[r²SCAN] CaOs2Ge2 (I4/mmm): average formation energy E_f for a vacancy set = 1.76 eV
[r²SCAN] LaYRu4Si4 (P4/nmm): average formation energy E_f for a vacancy set = 2.99 eV
[r²SCAN] Zr-Co-Al compound Zr2Co3Al (P63/mmc): average formation energy E_f for a vacancy set = 1.91 eV
[r²SCAN] W7Mo (Im-3m): average formation energy E_f for a vacancy set = 3.50 eV
[r²SCAN] Fe-Ga compound Fe6Ga (C2/m): average formation energy E_f for a vacancy set = 1.77 eV
[r²SCAN] Sc-Sn compound ScSn3 (Cmcm): average formation energy E_f for a vacancy set = 0.97 eV
[r²SCAN] Nb8Co7Ge8 (niobium cobalt germanide) (F-43m): average formation energy E_f for a vacancy set = 1.82 eV
[r²SCAN] Hf6W3Mo2Re6Zn (C2): average formation energy E_f for a vacancy set = 3.21 eV
[r²SCAN] Hf2Ta3Si4 (hafnium tantalum silicide) (Pnma): average formation energy E_f for a vacancy set = 1.71 eV
[r²SCAN] Sc11Ge10 (I4/mmm): average formation energy E_f for a vacancy set = 0.70 eV